| Formula | Symmetry | Functional | ⟨ε2^inter⟩ (800–2500 nm) |
|---|---|---|---|
| Y3Zr3NbN8 | R-3m, no. 166 | DFT (r2SCAN) | 3.6 |
| Ti5Si2Te | I4/mcm | DFT (r2SCAN) | 34 |
| Ti3ZnC | Cmcm, no. 63 | DFT (r2SCAN) | 29 |
| CeOs2Si2 | I4/mmm | DFT (r2SCAN) | 33 |
| PdAu2 | I4/mmm, no. 139 | DFT (r2SCAN) | 18 |
| ScZr2Ir | Immm, no. 71 | DFT (r2SCAN) | 34 |
| La3Pt2 | R-3, no. 148 | DFT (r2SCAN) | 48 |
| La2YInN | P4/mmm | r²SCAN+rVV10 | 19 |
| Ca2CoAgN | P4/mmm, no. 123 | DFT (r2SCAN) | 17 |
| FeB4 | P63/mmc | DFT (r2SCAN) | 18 |
| Ta2Nb2In | C2/m, no. 12 | DFT (r2SCAN) | 50 |
| Cu3Ag | C2/m, no. 12 | DFT (r2SCAN) | 4.3 |